First-principles data

| formula | space group | theory | result |
|---|---|---|---|
| PbZn5S4Se2 | P3m1, No. 156 | GGA-PBEsol | cell volume 264.4 Å³; number of formula units Z 1; volume per atom 22.03 Å³ |
| layered LiCoO2 | - | rev-vdW-DF2 | volume of the unit cell (hexagonal axes) 96.60 Å³; number of atoms in the cell 12 |
| Ti4Cr2Ge5 | Ibam, No. 72 | r²SCAN | cell volume V (Z = 4) 665.7 Å³; volume per atom 15.13 Å³ |
| Cd3Sb2 | Pn-3m | GGA-PBE | unit cell volume (10 atoms) 323.2 Å³ |
| TaNi2Si2 | Fmmm | GGA-PBEsol | unit cell volume (Z = 4) 251.8 Å³; volume per atom 12.59 Å³ |
| SrH2Se2 | C2/m | r²SCAN+D4 | conventional cell volume 248.1 Å³; number of atoms in the cell 10 |
| wurtzite MgTe | P63mc, No. 186 | BLYP | conventional cell volume 144.7 Å³; number of atoms in the cell 4 |
| RbCuZnSe2 | Cmme, No. 67 | r²SCAN | unit cell volume 519.7 Å³; number of atoms in the cell 20 |
| Mo3WO12 | Cm | rev-vdW-DF2 | unit-cell volume 407.9 Å³; number of formula units Z 2 |
| TiPtSi | Pnma, No. 62 | GGA-PBEsol | unit cell volume (Z = 4) 174.5 Å³ |
| Cd3ZnTe4 | P-43m | Stillinger-Weber (force field) | unit cell volume 260.1 Å³; number of atoms in the cell 8 |
| half-Heusler ZrIrAs | - | r²SCAN | conventional cell volume 229.9 Å³; number of atoms in the cell 12 |